We ran DFT-r2SCAN on Mg5 Si3 (space group P6_3/mcm, No. 193) and found that its volume of the unit cell (16 atoms) is 308.8 Å³ and its volume per atom is 19.30 Å³. We ran DFT-r2SCAN on Ca4YPd5 (space group P4/mmm) and found that its volume of the unit cell (Z = 1) is 215.8 Å³. When Nb2 Ru1 (space group P-3m1, No. 164) is calculated with DFT-r2SCAN, the volume of the unit cell is 98.16 Å³ and the number of atoms in the cell is 6. We ran PET-OMAD-S (machine-learned potential) on Bi2 Sn1 Te4 (space group I-4m2, No. 119) and found that its volume of the unit cell (Z = 2) is 474.9 Å³. When C3 Hf1 N3 Ti5 (space group Pm, No. 6) is calculated with WC, the volume of the unit cell is 121.3 Å³ and the number of atoms in the cell is 12. We ran HSE12s on C1 Sc2 Se1 (space group P6_3/mmc, No. 194) and found that its volume of the unit cell (Z = 2) is 130.1 Å³. We ran DFT-PBEsol on Cu2 Hf1 Sc2 (space group P-3m1, No. 164) and found that its volume of the unit cell (5 atoms) is 93.98 Å³. We ran SevenNet-0 (machine-learned potential) on Cd2GaBiO6 (space group R3) and found that its volume of the unit cell (hexagonal axes, Z = 3) is 389.4 Å³.